Calculated properties

GGA-PBEsol gives Pd₂Sc₃ (P4/mbm, tetragonal) a heat of formation of -0.70 eV per atom.

r²SCAN gives In₇Ir₂Zr (I4/mmm, tetragonal) a volume-normalised absorption cross-section of a small spherical particle in water over 400–700 nm of 15 μm²/μm³ and a volume-normalised absorption cross-section of a small spherical particle in water over 700–1350 nm of 6.5 μm²/μm³.

WC predicts that Ge₃PbSi₃Sn (Pm, monoclinic) (+1.6% biaxial strain parallel to (001)) has an atomic volume of 25.6 Å³/atom.

r²SCAN predicts that CaO₆Ra₂Ru (Fm3̄m, cubic) has a dNN(Ru–O) of 1.92 Å, a dNN(Ca–O) of 2.30 Å and a dNN(Ra–O) of 2.99 Å.